DFT results

At the r²SCAN level, a random alloy of Al3.467Sb0.533C3 [R-3m] (remark: The cell didn't keep the structure that is given, since its atoms moved up to 1.2 Å from their sites, so its values are those of a distorted form) shows a mean bond length d$_{av}$(Al–C) of 2.09 Å and a mean bond length d$_{av}$(Sb–C) of 2.43 Å.